Computed values

1. P-4m2 Si3Ge(110) [diamond structure (100)] on P63/mmc MoSe2(0001): r2SCAN+rVV10 work of separation 0.356 J/m², shortest distance across 2.50 Å, interface dipole 0.393 eV
2. K₂Na₃TlBr₆ (space group #12): r2SCAN+rVV10 shifted to the HSE06 gap onset of direct absorption at 1 per μm 4.63 eV, theoretical onset above band gap 0.28 eV, onset of direct absorption at 10 per μm 4.90 eV, direct absorption at 589 nm 0.00 per μm, efficiency of an ideal solar cell 0.5 μm thick by direct absorption 0.0 %
3. Ba₃SeO₆ (space group #148): r2SCAN electron density of states mass 1.3 m_e, effective density of conduction states at 300 K 3.7e+19 per cm³, distance to the next conduction band 2.19 eV, hole mass 6.5 m_e, hole density of states mass 20 m_e, effective density of valence states at 300 K 2.2e+21 per cm³
4. LuIrSn(101̄0) (space group #189), 19.3 Å film: r2SCAN+SOC work function 3.84 eV